CaInNSr<sub>2</sub> (space group P4/mmm) | r2SCAN+rVV10 | shortest Ca–N bond length 2.42 Å | shortest Sr–N bond length 2.65 Å | shortest Sr–In bond length 3.59 Å
glassy Ge<sub>7</sub>Se<sub>86</sub>S<sub>7</sub> | r2SCAN+rVV10 (remark: a learned potential made the glass) | dens. 4.070 g/cc | Young's modulus (Y) 12.129 GPa | average coordination number Z 2.143 | mean bond length 2.348 Å | per-atom formation energy 0.034 eV per atom
BrCaO<sub>2</sub> (space group C2/m) | DFT (r2SCAN) | atomic volume 19.7 Å^3/atom
platinum monosilicide (space group I4/mcm) | DFT (r2SCAN) | critical temperature T<sub>c</sub> (Coulomb pseudopotential μ* = 0.10) 0.00 K | critical temperature T<sub>c</sub> (Coulomb pseudopotential μ* = 0.16) 0.00 K
Al<sub>8</sub>FeMg<sub>3</sub>O<sub>36</sub>Si<sub>10</sub> (space group C2) | hybrid DFT (HSE06) | max. abs. magnetic moment per Fe atom (within atomic spheres) 3.52 μ_B
Ge<sub>3</sub>S<sub>12</sub>Sm<sub>4</sub> (space group R3c) | DFT (r2SCAN) | incompressibility 57 GPa
Ca<sub>2</sub>Ge<sub>2</sub>IrRu (space group Ibam) | DFT (r2SCAN) | imaginary dielectric function ε<sub>2</sub> (interband only) at 0.5 eV 4.4 | imaginary dielectric function ε<sub>2</sub> (interband only) at 0.75 eV 1.9 | imaginary dielectric function ε<sub>2</sub> (interband only) at 1 eV 9.9 | imaginary dielectric function ε<sub>2</sub> (interband only) at 1.25 eV 29 | imaginary dielectric function ε<sub>2</sub> (interband only) at 1.5 eV 23 | imaginary dielectric function ε<sub>2</sub> (interband only) at 2 eV 17
C<sub>12</sub>H<sub>16</sub>O<sub>4</sub> (space group P-1) | r2SCAN+rVV10 | computed bandgap 4.08 eV
ordered BaZn<sub>2</sub>AlSi<sub>0.5</sub>Ge<sub>0.5</sub> (space group Amm2), -0.75% uniaxial deformation along [001] | DFT (r2SCAN) | lattice constant a 6.356 Å | cell length b 6.383 Å | c 10.68 Å | crystallographic density D<sub>x</sub> 5.293 g/cc | mean nearest-neighbour distance 2.757 Å | shortest Ge–neighbor distance in the first coordination shell 2.625 Å
Y3ZnAl3 (space group C2/m) | DFT (r2SCAN) | spontaneous magnetization 0.051 T | electron spin polarisation at ε<sub>F</sub> 25 %
ordered Ga<sub>0.75</sub>Al<sub>0.25</sub>N (space group Cm), Ni dopant on a Ga site, 2a position (0, 0, 0), optimal growth conditions for forming this defect | r2SCAN with HSE06 band edges (remark: further charges may be stable) | defect formation energy at the valence band maximum (q = +3) 3.17 eV | defect formation energy at the valence band maximum (q = +2) 2.76 eV | defect formation energy at the valence band maximum (q = 0) 3.31 eV | defect formation energy at the valence band maximum (q = -1) 5.56 eV | defect formation energy at the valence band maximum (q = -2) 9.87 eV
CuIn<sub>2</sub>Sc<sub>6</sub> (space group P-62m) | DFT (r2SCAN) | C<sub>11</sub> 130 GPa | C<sub>12</sub> 43.8 GPa | C<sub>13</sub> 47.1 GPa | C<sub>33</sub> 107 GPa | C<sub>44</sub> 50.4 GPa
BiCuO<sub>2</sub> (space group P2<sub>1</sub>/m) | r2SCAN+rVV10 | energy above the convex hull 63 meV per atom | cohesive energy of the solid 4.09 eV per atom | crystallographic density D<sub>x</sub> 8.05 g/cc | ΔE<sub>f</sub> with SOC -0.893 eV per atom
AlGa<sub>4</sub>P<sub>3</sub>Sb<sub>2</sub> (space group Imm2) | DFT (PBEsol) | hole effective mass (harmonic mean over directions) 0.144 m₀
Cd<sub>3</sub>HgS<sub>3</sub>Se (space group R3m) | DFT (LDA) (remark: doubtful: the gap is so narrow that the bands may be crossed or inverted) | computed bandgap 0.14 eV
ZnTe (space group P42/mnm) | r2SCAN+rVV10 shifted to the HSE06 gap | refractive index n (λ → ∞) 2.66 | electronic dielectric constant 7.09 | refractive index at 589 nm 2.92 | long-wavelength birefringence 0.009 | birefringence value (Δn) at λ = 589 nm 0.036 | optical absorption edge at 1 μm⁻¹ (direct transitions only) 2.46 eV [measured: ZnTe (sphalerite, F-43m): electronic permittivity = 7.28; ZnTe (zincblende, F-43m): refractive index = 2.8 (at 1030 nm)]
AlAu2Cu9 (space group P-3m1) | MACE-MPA-0 (machine-learned potential) | polycrystalline transverse sound velocity 2.055 km/s | Debye temperature from elastic constants 290.7 K
AlCuO<sub>4</sub>Si (space group I-4) | DFT (LDA) (remark: doubtful: it includes the strain energy of another functional's geometry) | E<sub>form</sub> -2.56 eV per atom
O<sub>4</sub>TeZn (space group Cmmm) | DFT (r2SCAN) | atomic volume 11.3 Å^3/atom
CdHg<sub>4</sub>Mg<sub>2</sub>S<sub>7</sub> (space group R3m), +1.5% (0001) biaxial strain | DFT (PBEsol) (remark: without LO-TO splitting) | maximum zone-center phonon frequency (no LO-TO splitting) 363 1/cm
CaGePdZn<sub>2</sub> (space group Imm2) | DFT (r2SCAN) | g(E<sub>F</sub>) 0.47 per eV per atom
C<sub>11</sub>H<sub>20</sub>AuClN<sub>4</sub>O (space group P-1) | r2SCAN+rVV10 | effective mass of holes in the [011] direction 1.1 m₀ | hole effective mass along a* 11 m₀
BSe (space group P-3m1) | PBEsol on HSE06 bands + SOC (remark: doubtful) | hole mobility μ<sub>h</sub> at 300 K (averaged over directions) 226.5 cm2/V·s | hole mobility perpendicular to the c axis at 300 K 139.1 cm2/V·s | μ<sub>h</sub>,c (300 K) 401.2 cm2/V·s
W3MoS4O4 (space group Pm), -2% uniaxial strain along [100] | rVV10 | softest optical mode frequency at q = 0 (negative if unstable) 17.01 1/cm